## K2CuP2O7 [Pnma]
r²SCAN+U results
number of 2p electrons per oxygen atom in filled states: 5.1
VBM-referenced center of mass of the occupied O 2p partial DOS: -2.75 eV

## TiPt5Zn2 [I4/mmm, #139]
r2SCAN results
number of 3d electrons per titanium atom in filled states: 2.7
EF-referenced center of mass of the occupied Ti 3d partial DOS: -2.94 eV
number of 5d electrons per platinum atom in filled states: 9.1
EF-referenced center of mass of the occupied Pt 5d partial DOS: -3.54 eV
number of 3d electrons per zinc atom in filled states: 10
EF-referenced center of mass of the occupied Zn 3d partial DOS: -7.35 eV

## SrY5In6 [Immm, #71]
r2SCAN results
number of 4d electrons per yttrium atom in filled states: 2.1
EF-referenced center of mass of the occupied Y 4d partial DOS: -1.98 eV
number of 5s electrons per indium atom in filled states: 1.2
EF-referenced center of mass of the occupied In 5s partial DOS: -5.79 eV
number of 5p electrons per indium atom in filled states: 2.3
EF-referenced center of mass of the occupied In 5p partial DOS: -2.09 eV

## Ag6HgF12 [R-3]
r2SCAN results
number of 4d electrons per silver atom in filled states: 9.5
EF-referenced center of mass of the occupied Ag 4d partial DOS: -2.28 eV
number of 5d electrons per mercury atom in filled states: 9.9
EF-referenced center of mass of the occupied Hg 5d partial DOS: -4.80 eV
number of 2p electrons per fluorine atom in filled states: 5.7
EF-referenced center of mass of the occupied F 2p partial DOS: -3.94 eV